* CsAg2Sc3Se6 (C2/m): r2SCAN+rVV10 field gradient Vzz (Cs) -8.36 ×10²¹ V/m², field gradient's asymmetry (Cs) 0.91, quadrupole coupling size (Cs) 0.693 MHz, highest NQR line (Cs) 0.135 MHz, field gradient Vzz (Ag) -7.96 ×10²¹ V/m², field gradient's asymmetry (Ag) 0.28
* ZnInAlO4 (Cmcm): DFT-r2SCAN field gradient Vzz (Zn) -7.81 ×10²¹ V/m², field gradient's asymmetry (Zn) 0.82, quadrupole coupling size (Zn) 23.0 MHz, highest NQR line (Zn) 6.27 MHz, field gradient Vzz (In) -7.62 ×10²¹ V/m², field gradient's asymmetry (In) 0.15
* monoclinic BiCa4I5 (C2/m, #12): r2SCAN+rVV10 field gradient Vzz (Bi) 4.09 ×10²¹ V/m², field gradient's asymmetry (Bi) 0.92, quadrupole coupling size (Bi) 41.7 MHz, highest NQR line (Bi) 6.45 MHz
* trigonal RuScSrO6 (P312, #149): DFT-r2SCAN field gradient Vzz (O) -4.56 ×10²¹ V/m², field gradient's asymmetry (O) 0.76, quadrupole coupling size (O) 2.82 MHz, highest NQR line (O) 0.777 MHz